* AlB2-type yttrium disilicide, Pt incorporated on the Si sublattice (PtSi), 1 in 16: HSE06 N(E) within ~0.4 eV of E_F 0.370 states/eV per atom
* Mn2Fe4Ga2C (P4/mmm): r2SCAN D_calc 7.40 g cm⁻³